Calculated properties

- Pd3P2Se6S2 in P-3m1, no. 164: r2SCAN+rVV10 per-atom electron population of the occupied Pd(4d) states 9.0, palladium 4d band centre (filled states only, valence band top at zero) -2.10 eV, per-atom electron population of the occupied P(3p) states 2.9, per-atom electron population of the occupied Se(4p) states 4.3, selenium 4p band centre (filled states only, valence band top at zero) -2.98 eV, per-atom electron population of the occupied S(3p) states 4.5
- Ni3Rh2Te8 in C2/m, no. 12: r2SCAN per-atom electron population of the occupied Te(5p) states 4.1, Te 5p-band center vs. EF (occupied states) -3.81 eV
- CuInTiS3 in P2_1/m, no. 11: r2SCAN per-atom electron population of the occupied Cu(3d) states 9.6, copper 3d band centre (filled states only, valence band top at zero) -2.95 eV, per-atom electron population of the occupied In(5s) states 1.8, indium 5s band centre (filled states only, valence band top at zero) -3.42 eV, per-atom electron population of the occupied In(5p) states 1.0, per-atom electron population of the occupied Ti(3d) states 2.7
- BaNi3Ge2 in C2/m, no. 12: r2SCAN per-atom electron population of the occupied Ge(4p) states 3.4, Ge 4p-band center vs. EF (occupied states) -3.15 eV